crystal  symmetry  method  result
Ag2ScO4  I41/a  DFT (PBEsol)  unit cell volume (Z = 4) 317.5 Å³
IrRu3  P63/mmc  r2SCAN meta-GGA  unit cell volume (Z = 2) 109.2 Å³
ScCaGeSi  Pmmn  DFT (PBE)  unit cell volume 170.2 Å³; number of formula units Z 2
HfZrInAl  P4mm  HSE06 hybrid DFT  unit cell volume 81.11 Å³; number of formula units Z 1
WLu2O6  C2/c  r2SCAN meta-GGA  unit cell volume (Z = 8) 874.8 Å³; volume per atom 12.15 Å³
tellurium trioxide (TeO3)  R-3c  DFT-LDA  unit cell volume (hexagonal axes) 266.2 Å³; number of formula units Z 6
Y8In  I4/mmm  r2SCAN meta-GGA  unit cell volume 574.0 Å³; number of formula units Z 2
Sc2InN3  I-4m2  SevenNet-l3i5 (machine-learned potential)  unit cell volume 181.0 Å³; number of formula units Z 2; volume per atom 15.08 Å³